Computed values

Formula & Theory & μ$_{n}$ computed using full matrix elements [cm2/V·s] \\
\hline
lithium niobate-type ZnGeO$_{3}$ & full matrix elements in PBEsol, on HSE06's bands & 270 \\